Calculated properties

compound & symmetry & functional & remark & result & experiment \\
\hline
Cs$_3$HS$_2$O$_8$ & C2/m, no. 12 & r2SCAN & - & E_above_hull 2 meV/atom; cohesive energy per atom 4.22 eV/atom; density 3.87 g/cm³ & - \\
SnPb$_2$Se$_3$ & Immm, no. 71 & r2SCAN+rVV10 & - & E_above_hull 19 meV/atom; cohesive energy per atom 3.55 eV/atom; density 7.54 g/cm³; heat of formation with spin-orbit effects included -0.520 eV/atom & - \\
Ti$_3$HfSr$_4$O$_{12}$ & Cmmm, no. 65 & r2SCAN & - & E_above_hull 22 meV/atom; cohesive energy per atom 6.57 eV/atom; density 5.76 g/cm³; heat of formation with spin-orbit effects included -3.481 eV/atom & - \\
V$_2$O$_5$ & C2/m, no. 12 & r2SCAN+rVV10 & - & E_above_hull 15 meV/atom; cohesive energy per atom 5.94 eV/atom; density 3.50 g/cm³ & V2O5 (Pmmn): cohesive energy 5.6292 eV per atom (0 K), density 3.32 g/cm³ (293 K) \\
Li2Cu2IrO6 & C2/m & r2SCAN+U & - & E_above_hull 45 meV/atom; density 6.27 g/cm³; heat of formation with spin-orbit effects included -1.210 eV/atom & - \\
Li4TeO5 & P-1 & r2SCAN & - & E_above_hull 0.0 meV/atom; cohesive energy per atom 4.19 eV/atom; density 4.29 g/cm³; heat of formation with spin-orbit effects included -1.900 eV/atom & - \\
CrAt3 & R-3 & r2SCAN+rVV10 & - & E_above_hull 0.0 meV/atom; density 7.63 g/cm³; heat of formation with spin-orbit effects included -0.309 eV/atom & - \\
Zr$_3$PbO$_8$ & I-42m, no. 121 & r2SCAN & - & E_above_hull 45 meV/atom; cohesive energy per atom 6.55 eV/atom; density 7.18 g/cm³; heat of formation with spin-orbit effects included -2.983 eV/atom & - \\
Ag2SeF6 & P42/mnm & r2SCAN & - & E_above_hull 63 meV/atom; cohesive energy per atom 2.96 eV/atom; density 4.72 g/cm³ & - \\
NdNaSeS & R3m, no. 160 & r2SCAN+rVV10 & 4f levels left out & E_above_hull 4 meV/atom; density 4.54 g/cm³ & - \\
Sr6GeO8 & Fm-3m & r2SCAN & - & E_above_hull 143 meV/atom; cohesive energy per atom 5.22 eV/atom; density 4.80 g/cm³ & - \\
C$_5$H$_4$O$_2$N$_4$ & P-1, no. 2 & r2SCAN+rVV10 & - & E_above_hull 135 meV/atom; cohesive energy per atom 5.18 eV/atom; density 1.84 g/cm³ & - \\
Sr$_5$Te$_4$S & I4/mmm, no. 139 & r2SCAN+rVV10 & - & E_above_hull 44 meV/atom; cohesive energy per atom 4.37 eV/atom; density 4.63 g/cm³; heat of formation with spin-orbit effects included -2.079 eV/atom & - \\
β-MnNaO$_2$ & - & r2SCAN+U & - & E_above_hull 0.0 meV/atom; density 4.23 g/cm³ & density 4.2 g/cm³ (β) \\
ReMnPb$_2$O$_6$ & I4mm, no. 107 & r2SCAN+U & - & E_above_hull 6 meV/atom; density 8.96 g/cm³; heat of formation with spin-orbit effects included -1.630 eV/atom & - \\
NpFe$_2$K$_2$O$_6$ & Cm, no. 8 & r2SCAN+U & - & E_above_hull 164 meV/atom; density 5.26 g/cm³ & - \\
InS & R-3m, no. 166 & r2SCAN+rVV10 & - & E_above_hull 18 meV/atom; cohesive energy per atom 3.55 eV/atom; density 4.61 g/cm³ & InS (Pnnm): density 5.18 g/cm³ \\
Cs2ThBr4Cl2 & C2/m & r2SCAN+rVV10 & - & E_above_hull 6 meV/atom; cohesive energy per atom 4.07 eV/atom; density 4.54 g/cm³; heat of formation with spin-orbit effects included -2.241 eV/atom & - \\
(C12H14N2)Cl2 & P-1 & r2SCAN+rVV10 & - & E_above_hull 174 meV/atom; cohesive energy per atom 4.75 eV/atom; density 1.46 g/cm³ & - \\
Ba$_2$I$_3$Br & C2/m, no. 12 & r2SCAN+rVV10 & - & E_above_hull 78 meV/atom; cohesive energy per atom 3.87 eV/atom; density 4.35 g/cm³; heat of formation with spin-orbit effects included -2.142 eV/atom & - \\
Cs2KPuCl6 & P21/c & r2SCAN+U & - & E_above_hull 0.0 meV/atom; density 3.50 g/cm³ & - \\
IrP$_3$O$_9$ & P-1, no. 2 & r2SCAN & - & E_above_hull 0.0 meV/atom; cohesive energy per atom 5.24 eV/atom; density 3.93 g/cm³; heat of formation with spin-orbit effects included -1.949 eV/atom & - \\
C$_{12}$H$_7$Br$_2$N & P2$_1$, no. 4 & r2SCAN+rVV10 & - & E_above_hull 238 meV/atom; cohesive energy per atom 5.28 eV/atom; density 2.16 g/cm³ & - \\
MnGdKS$_3$ & Cmcm, no. 63 & r2SCAN+rVV10 & - & E_above_hull 36 meV/atom; cohesive energy per atom 4.76 eV/atom; density 3.86 g/cm³ & - \\
AlScPo$_3$ & Ama2, no. 40 & r2SCAN+rVV10 & - & E_above_hull 26 meV/atom; cohesive energy per atom 3.73 eV/atom; density 6.51 g/cm³; heat of formation with spin-orbit effects included -0.552 eV/atom & - \\
GaMnY$_3$S$_7$ & P6$_3$, no. 173 & r2SCAN & - & E_above_hull 12 meV/atom; cohesive energy per atom 5.11 eV/atom; density 4.09 g/cm³ & - \\
WLuCa$_2$O$_6$ & C2/m, no. 12 & r2SCAN+U & - & E_above_hull 61 meV/atom; density 6.89 g/cm³ & - \\
PdAgCs$_2$Cl$_5$ & P4/mmm, no. 123 & r2SCAN+rVV10 & - & E_above_hull 0.0 meV/atom; cohesive energy per atom 3.24 eV/atom; density 4.18 g/cm³ & - \\
ZrLiCsSe$_3$ & P2$_1$/m, no. 11 & r2SCAN+rVV10 & - & E_above_hull 7 meV/atom; cohesive energy per atom 4.34 eV/atom; density 4.55 g/cm³ & - \\
AmFr$_2$Te$_3$O$_{12}$ & R-3m, no. 166 & r2SCAN & - & E_above_hull 0.0 meV/atom; density 7.12 g/cm³; heat of formation with spin-orbit effects included -1.641 eV/atom & - \\
Fr$_2$Se$_2$ & Immm, no. 71 & r2SCAN+rVV10 & - & E_above_hull 37 meV/atom; density 5.08 g/cm³; heat of formation with spin-orbit effects included -1.066 eV/atom & - \\
PuCaNa$_2$Br$_8$ & P2/m, no. 10 & r2SCAN+rVV10 & - & E_above_hull 37 meV/atom; cohesive energy per atom 3.47 eV/atom; density 4.19 g/cm³; heat of formation with spin-orbit effects included -1.805 eV/atom & - \\